Neutral antisite P on the As sublattice (PAs) (site 2 of 5) in Ga6Al2P3As5 in Pm (32-site supercell, all Δμ = 0 relative to the elemental phases) was studied in MACE-MPA-0 (machine-learned potential), where its E_form equals -0.19 eV.